When the Nb_Ge defect in Ge33.33O66.67 glass is calculated with hybrid DFT (HSE06) (remark: this method failed its lab check; a learned potential made the glass), the standard deviation of the (+1/0) trap level above EV among sites is 0.16 eV and the standard deviation of the (+1/-1) trap level above EV among sites is 0.41 eV.
When Ga on Si's site in amorphous HfSiO4 is calculated with hybrid DFT (HSE06) (remark: this method failed its lab check; a learned potential made the glass; the carrier often lies away from the defect), the standard deviation of the (-1/-2) trap level above EV among sites is 0.48 eV and the standard deviation of the (-2/-3) trap level above EV among sites is 0.51 eV.
We ran hybrid DFT (HSE06) on As on Al's site in amorphous HfAl2O5 (remark: this method failed its lab check; a learned potential made the glass) and found that its standard deviation of the (+2/+1) trap level above EV among sites is 0.46 eV, its standard deviation of the (+1/0) trap level above EV among sites is 0.35 eV, its standard deviation of the (0/-1) trap level above EV among sites is 0.31 eV and its standard deviation of the (+2/0) trap level above EV among sites is 0.35 eV.
We ran hybrid DFT (HSE06) on the Y_In defect in In40O60 glass (remark: this method failed its lab check; a learned potential made the glass; the carrier often lies away from the defect) and found that its standard deviation of the (+1/0) trap level above EV among sites is 0.19 eV.
When B on Si's site in amorphous Si2N2O is calculated with hybrid DFT (HSE06) (remark: this method failed its lab check in oxides; a learned potential made the glass; the carrier often lies away from the defect), the standard deviation of the (0/-1) trap level above EV among sites is 0.43 eV.
We ran hybrid DFT (HSE06) on the Ca_Ga defect in Ga40O60 glass (remark: this method failed its lab check; a learned potential made the glass) and found that its standard deviation of the (0/-1) trap level above EV among sites is 0.31 eV.
When S on O's site in amorphous Y2O3 is calculated with hybrid DFT (HSE06) (remark: this method failed its lab check; a learned potential made the glass), the standard deviation of the (+2/+1) trap level above EV among sites is 0.40 eV, the standard deviation of the (+1/0) trap level above EV among sites is 0.32 eV and the standard deviation of the (+2/0) trap level above EV among sites is 0.23 eV.
When Yb on Al's site in amorphous AlN is calculated with hybrid DFT (HSE06) (remark: this method failed its lab check in oxides; a learned potential made the glass; the carrier often lies away from the defect), the standard deviation of the (+1/0) trap level above EV among sites is 0.34 eV.
We ran hybrid DFT (HSE06) on Y on Al's site in amorphous Al2O3 (remark: this method failed its lab check; a learned potential made the glass; often metastable; the carrier often lies away from the defect) and found that its standard deviation of the (0/-1) trap level above EV among sites is 0.35 eV.
We ran hybrid DFT (HSE06) on the Gd_La defect in La18.18Si18.18O63.64 glass (remark: this method failed its lab check; a learned potential made the glass; the carrier often lies away from the defect) and found that its standard deviation of the (0/-1) trap level above EV among sites is 0.33 eV.
We ran hybrid DFT (HSE06) on the Co_i defect in Si42.86N57.14 glass (remark: this method failed its lab check in oxides; a learned potential made the glass; often metastable; the carrier often lies away from the defect) and found that its standard deviation of the (+3/+2) trap level above EV among sites is 0.30 eV.
When the Sb_Si defect in Na22.22Si22.22O55.56 glass is calculated with hybrid DFT (HSE06) (remark: this method failed its lab check; a learned potential made the glass; HSE06 spreads holes too much in silica), the standard deviation of the (+1/0) trap level above EV among sites is 0.36 eV, the standard deviation of the (0/-1) trap level above EV among sites is 0.36 eV and the standard deviation of the (+1/-1) trap level above EV among sites is 0.29 eV.